formula; space group; system; theory; transition level above valence band (+1/0) [eV]; transition level below conduction band (+1/0) [eV]
ScF3; Pm-3m; Al on Sc's site; hybrid DFT (HSE06); 0.61; 8.19